## Na4MnSbO6 [P1]
r2SCAN+U results
Curie point: 2.6 K
magnetic transition temperature from mean-field theory (MFT): 3.9 K
Curie-Weiss temperature θCW: 3.9 K
spin-wave bandwidth: 1.1 meV
spin-wave exchange stiffness D: 1.8 meV Å²
exchange constant A: 0.02 pJ/m

## Nb3W(PO4)6 [R3]
r2SCAN+U results
Curie point: 3.0 K
magnetic transition temperature from mean-field theory (MFT): 3.8 K
Curie-Weiss temperature θCW: 3.8 K
spin-wave bandwidth: 0.91 meV

## Li2MoCl6 [R-3]
r2SCAN+U+rVV10 results
Curie point: 5.2 K
magnetic transition temperature from mean-field theory (MFT): 7.5 K
Curie-Weiss temperature θCW: 7.5 K
spin-wave bandwidth: 4.4 meV
spin-wave exchange stiffness D: 9.6 meV Å²
exchange constant A: 0.04 pJ/m

## BaMnV2O8 [P-3]
r2SCAN+U results
Curie point: 11 K
magnetic transition temperature from mean-field theory (MFT): 21 K
Curie-Weiss temperature θCW: 21 K
spin-wave bandwidth: 5.4 meV
spin-wave exchange stiffness D: 5.7 meV Å²
exchange constant A: 0.04 pJ/m

## Pd4PtCu [P2/m]
DFT-r2SCAN results
Curie point: 108 K
magnetic transition temperature from mean-field theory (MFT): 129 K
Curie-Weiss temperature θCW: 128 K
spin-wave bandwidth: 282 meV

## PbCu2(TeO3)2Cl2 [P2_1]
r2SCAN+U results
Curie point: 15 K
magnetic transition temperature from mean-field theory (MFT): 43 K
Curie-Weiss temperature θCW: -50 K
spin-wave bandwidth: 22 meV

## CrSeI [Cmcm]
r2SCAN+rVV10 results
Curie point: 182 K
magnetic transition temperature from mean-field theory (MFT): 369 K
Curie-Weiss temperature θCW: 369 K
spin-wave bandwidth: 92 meV

## TlNiO3 [Pnma]
DFT-r2SCAN results
Curie point: 377 K
magnetic transition temperature from mean-field theory (MFT): 589 K
Curie-Weiss temperature θCW: 589 K
spin-wave bandwidth: 747 meV

## BaMnAsO6 [P312]
DFT-r2SCAN results
Curie point: 216 K
magnetic transition temperature from mean-field theory (MFT): 316 K
Curie-Weiss temperature θCW: 316 K
spin-wave bandwidth: 124 meV

## CsCo2RhCl8 [R-3]
r2SCAN+U+rVV10 results
Curie point: 2.5 K
magnetic transition temperature from mean-field theory (MFT): 3.7 K
Curie-Weiss temperature θCW: 3.7 K
spin-wave bandwidth: 1.4 meV

## BaRhF6 [R-3]
DFT-r2SCAN results
Curie point: 1.3 K
magnetic transition temperature from mean-field theory (MFT): 1.7 K
Curie-Weiss temperature θCW: 1.7 K
spin-wave bandwidth: 1.6 meV
spin-wave exchange stiffness D: 4.3 meV Å²
exchange constant A: 0.01 pJ/m